| crystal | symmetry | functional | result |
|---|---|---|---|
| Rb3AgO | Pm-3m | r²SCAN | cell volume 173.9 Å³; number of formula units Z 1; volume per atom 34.77 Å³ |
| Na2Li2BaBi2 | R-3m | HSE06+D3 | cell volume (hexagonal axes) 568.7 Å³; number of formula units Z 3; volume per atom 27.08 Å³ |